Calculated properties

Calculations on Ba2CaAlGe2 (Ibam) with r2SCAN yield an absolute value of the nuclear quadrupole coupling constant of calcium of 3.03 MHz, a highest Ca NQR frequency of 0.648 MHz, a main component Vzz of the EFG tensor at Al of 0.53 ×10²¹ V/m², a (Vxx − Vyy)/Vzz at the Al site of 0.62, an absolute value of the nuclear quadrupole coupling constant of aluminum of 1.89 MHz and a highest Al NQR frequency of 0.532 MHz. With r2SCAN, we obtain for AlRuNiY2 (Imm2) an absolute value of the nuclear quadrupole coupling constant of aluminum of 13.0 MHz and a highest Al NQR frequency of 3.71 MHz. Calculations on Ru3V2Nb (Pmma) with r2SCAN yield an absolute value of the nuclear quadrupole coupling constant of vanadium of 1.25 MHz and a highest V NQR frequency of 0.250 MHz. With r2SCAN, we obtain for SrMg2Au2Ge2 (R-3m) an absolute value of the nuclear quadrupole coupling constant of magnesium of 2.74 MHz, a highest Mg NQR frequency of 0.821 MHz, a main component Vzz of the EFG tensor at Ge of 2.33 ×10²¹ V/m², a (Vxx − Vyy)/Vzz at the Ge site of 0.00, an absolute value of the nuclear quadrupole coupling constant of germanium of 11.0 MHz and a highest Ge NQR frequency of 1.84 MHz. Calculations on itsiite (CaBa2Si4B2O14) with r2SCAN yield an absolute value of the nuclear quadrupole coupling constant of boron of 0.323 MHz and a highest B NQR frequency of 0.171 MHz. Calculations on La3OS2 (P-3m1) with r2SCAN yield an absolute value of the nuclear quadrupole coupling constant of sulfur of 1.45 MHz and a highest S NQR frequency of 0.725 MHz. Calculations on InSrRaSbO6 (F-43m) with r2SCAN yield an absolute value of the nuclear quadrupole coupling constant of oxygen of 6.65 MHz and a highest O NQR frequency of 1.97 MHz. With r2SCAN, we obtain for GaRhMnTi (I-4m2) an absolute value of the nuclear quadrupole coupling constant of gallium of 6.23 MHz and a highest Ga NQR frequency of 3.12 MHz. Calculations on AlZnCa6 (I4/mmm) with r2SCAN yield an absolute value of the nuclear quadrupole coupling constant of aluminum of 1.14 MHz and a highest Al NQR frequency of 0.343 MHz. Calculations on GaCuPd4As (P4/mmm) with r2SCAN yield an absolute value of the nuclear quadrupole coupling constant of gallium of 10.8 MHz, a highest Ga NQR frequency of 5.42 MHz, a main component Vzz of the EFG tensor at As of 1.66 ×10²¹ V/m², a (Vxx − Vyy)/Vzz at the As site of 0.00, an absolute value of the nuclear quadrupole coupling constant of arsenic of 12.5 MHz and a highest As NQR frequency of 6.24 MHz. With r2SCAN, we obtain for GaZn2Hf (P4/mmm) an absolute value of the nuclear quadrupole coupling constant of zinc of 14.6 MHz, a highest Zn NQR frequency of 4.36 MHz, a main component Vzz of the EFG tensor at Ga of 10.2 ×10²¹ V/m², a (Vxx − Vyy)/Vzz at the Ga site of 0.00, an absolute value of the nuclear quadrupole coupling constant of gallium of 42.0 MHz and a highest Ga NQR frequency of 21.0 MHz. Calculations on Ga2PdNi2 (P4/mbm) with r2SCAN yield an absolute value of the nuclear quadrupole coupling constant of palladium of 56.3 MHz, a highest Pd NQR frequency of 16.9 MHz, a main component Vzz of the EFG tensor at Ga of -3.56 ×10²¹ V/m², a (Vxx − Vyy)/Vzz at the Ga site of 0.94, an absolute value of the nuclear quadrupole coupling constant of gallium of 14.7 MHz and a highest Ga NQR frequency of 8.38 MHz.